DFT results

LiMnAsO (Pmma) / HSE06 / magnetic moment 0.00 μB per formula unit
CaCu5-type lanthanum pentanickel / PBE / magnetic moment 1.33 μB per formula unit
Gd2NiSb2 (#186) / r2SCAN / magnetic moment 0.00 μB per formula unit
half-Heusler HfCoSb (#216) / r2SCAN / magnetic moment 0.00 μB per formula unit
Na3BP2 (P21/c) / HSE06+D3 / magnetic moment 0.00 μB per formula unit
Ca2AuN (#63) / r2SCAN / magnetic moment 0.00 μB per formula unit
SrNiTeO6 (#149) / r2SCAN / magnetic moment 0.00 μB per formula unit
KCrS2 (potassium chromium disulfide) (#166) / r2SCAN+rVV10 (remark: the magnetic order is undecided) / magnetic moment 3.0 μB per formula unit
LiTiNiIn (#216) / r2SCAN / magnetic moment 0.00 μB per formula unit
RbCuVN2 (P-4m2) / LDA / magnetic moment 0.00 μB per formula unit
HfMoV2O8 (#3) / HSE03 (remark: another spin order may be lower) / magnetic moment 4.00 μB per formula unit
Li3Fe3NbO8 (R-3m) / PBE+U (remark: another spin order may be lower) / magnetic moment 14.00 μB per formula unit